{"compound": "Ba₄O₁₉Sb₆", "space_group": "I23, cubic", "system": "Hᵢ", "method": "HSE06 hybrid DFT", "ε(+/0) − Ev [eV]": 2.73, "Ec − ε(+/0) [eV]": 0.05}
{"compound": "O₄STe", "space_group": "Ima2, orthorhombic", "method": "r2SCAN meta-GGA", "hydrostatic pressure coefficient of the energy gap [meV/GPa]": 0.9, "computed dE_g/d ln V [eV]": -0.03, "computed hydrostatic deformation potential of the lowest direct gap (dE/d ln V) [eV]": 0.05, "hydrostatic bulk modulus [GPa]": 29.4}
{"compound": "MgMnO₆Pt", "space_group": "P3̄1c, trigonal", "method": "r2SCAN meta-GGA", "Mn 3d PDOS at EF (states/eV/Mn atom)": 0.27, "Pt 5d PDOS at EF (states/eV/Pt atom)": 0.56, "O 2p PDOS at EF (states/eV/O atom)": 0.45}
{"compound": "C₅Ta₂Zr₃", "space_group": "R3̄m, rhombohedral", "method": "r2SCAN meta-GGA", "stiffness coefficient c11 [GPa]": 537, "stiffness coefficient c12 [GPa]": 131, "stiffness coefficient c13 [GPa]": 148, "stiffness coefficient c33 [GPa]": 525, "stiffness coefficient c44 [GPa]": 216, "stiffness coefficient c14 [GPa]": 20.5}
{"compound": "SrPtAsO6", "space_group": "P312", "method": "r2SCAN meta-GGA", "Curie temperature TC [K]": 86, "mean-field estimate of the ordering temperature [K]": 178, "Weiss temperature [K]": 178, "spin-wave bandwidth [meV]": 150}
{"compound": "AlIr₂La₂ (111̄) surface", "space_group": "C2/c, monoclinic", "method": "RPBE", "N adsorption energy (RPBE) [eV]": -0.83}
{"compound": "V2Rh3Pt3", "space_group": "Pmmm", "method": "r2SCAN meta-GGA", "computed energy gap including spin-orbit interaction [eV]": 0.00}
{"compound": "Br₃ClCuFe", "space_group": "P1, triclinic", "method": "r2SCAN+U+rVV10", "electric field gradient Vzz at Cl [×10²¹ V/m²]": 9.26, "η of the EFG at Cl": 0.98, "modulus of the chlorine nuclear quadrupole coupling e²Qq/h [MHz]": 18.3, "highest Cl NQR frequency [MHz]": 10.5}